GeO₄Ti (Cmmm, #65), Al incorporated on the Ge sublattice, 1 of 4 replaced / r2SCAN / cell parameter a: 6.385 angstrom / unit-cell edge length b: 6.397 angstrom / unit cell dimension c: 2.898 angstrom / average distance from the dopant site to its 6 nearest neighbors: 1.913 angstrom / ΔV_atom/V_atom: -0.218 %
HoTaO4 (C2/c), O vacancy, site 8f at 0.24 0.47 0.21 / HSE06 (remark: 4f levels left out) / (+2/+1) charge transition level above the VBM: 3.56 eV / (+2/+1) charge transition level below the CBM: 2.15 eV / (+1/0) charge transition level above the VBM: 3.86 eV / (+1/0) charge transition level below the CBM: 1.86 eV / (0/-1) charge transition level above the VBM: 5.18 eV / (0/-1) charge transition level below the CBM: 0.54 eV